{"formula": "Br5 In1 Li4", "sg": "P3m1", "xc": "r²SCAN+rVV10", "energy above the ground-state hull [meV/atom]": 57, "energy of cohesion [eV atom⁻¹]": 3.13, "density [g cm⁻³]": 3.29}
{"formula": "Ca2 N3 U1", "sg": "Immm", "xc": "r²SCAN", "energy above the ground-state hull [meV/atom]": 25, "energy of cohesion [eV atom⁻¹]": 5.56, "density [g cm⁻³]": 6.72, "formation energy with SOC [eV atom⁻¹]": -1.582}
{"formula": "Pb1 Sn1 Te2", "sg": "R-3m", "xc": "r²SCAN+rVV10", "energy above the ground-state hull [meV/atom]": 5, "energy of cohesion [eV atom⁻¹]": 3.28, "density [g cm⁻³]": 7.32, "formation energy with SOC [eV atom⁻¹]": -0.332}
{"formula": "Ca1 Co2 O8 P2", "sg": "P-1", "xc": "r²SCAN+U", "energy above the ground-state hull [meV/atom]": 0.0, "density [g cm⁻³]": 3.48}